Formula	Space group	System	Method	Onset of strong absorption (10 per μm) [eV]	Reflectance at 589 nm [%]	Refractive index at 589 nm	Extinction coefficient at 589 nm	Refractive index at 193 nm	Extinction coefficient at 193 nm
AgAl3In2Se8	P-4	-	hybrid DFT (HSE06)	3.519	19.90	2.610	0.035	2.431	1.624
CaSnO3	R-3	applied [1-100]–[11-20] shear of +2.25%	M08-SO	7.831	6.752	1.702	0.000	1.875	0.000
Al6PAs5	R3	-	PBE0	4.217	23.05	2.847	0.000	2.587	3.146
BaTaSbO6	P312	-	hybrid DFT (HSE06)	5.569	9.374	1.883	0.000	2.219	0.474